Mo2Rh3Zn [P4/mmm]; DFT (r2SCAN); E_f -0.29 eV atom⁻¹
RhRuSi2Sr2 [P-4m2]; DFT (r2SCAN); bare Drude plasma energy 2.93 eV; lowest of the three principal unscreened plasma energies 2.86 eV; lowest-energy plasmon 13.16 eV; −ε_1/ε_2 at 633 nm 0.03; solar absorptance α_s (opaque) 54 %; luminous transmittance of a 10 nm thick film 46 %